DFT results

According to r²SCAN, Ca3Y2Si3O12 (space group I41/acd) has a unit cell volume (160 atoms) of 1922 Å³. At the PET-OMAD-S (machine-learned potential) level, trigonal ordered HgS0.25Se0.75 (space group P3m1) shows a volume of the conventional unit cell (8 atoms) of 223.3 Å³. According to rev-vdW-DF2, trigonal Tl2O (thallium(I) oxide) (space group P-3m1) has a conventional cell volume of 71.10 Å³ and a number of formula units Z of 1. At the r²SCANh level, orthorhombic BaCu2Te2 (space group Pnma) shows a volume of the unit cell (20 atoms) of 519.4 Å³ and a volume per atom of 25.97 Å³. At the r²SCAN level, monoclinic LaBiO4 (space group P2_1/c) shows a unit cell volume (Z = 4) of 358.3 Å³. At the r²SCAN level, rhombohedral CsSbS2 (space group R3m) shows a volume of the unit cell (hexagonal axes, Z = 3) of 352.7 Å³. At the r²SCAN+rVV10 level, trigonal Tl3(BH4)Br2 (space group P3m1) shows a volume of the conventional unit cell (Z = 1) of 218.9 Å³. According to PBEsol, orthorhombic VPd2 (space group Immm) has a volume of the conventional unit cell of 83.08 Å³, a number of atoms in the cell of 6 and a volume per atom of 13.85 Å³. At the EAM (force field) level, tetragonal MoPt3 (space group I4/mmm) shows a unit cell volume (8 atoms) of 122.8 Å³. At the B1WC level, Ag2Te (space group Cmcm) shows a cell volume of 304.1 Å³ and a number of atoms in the cell of 12. According to r²SCAN, monoclinic NaLiPuS3 (space group P2_1/m) has a unit cell volume (Z = 2) of 259.9 Å³. At the PBE level, orthorhombic RbAuO2 (space group Cmcm) shows a volume of the conventional unit cell of 375.0 Å³ and a number of formula units Z of 4.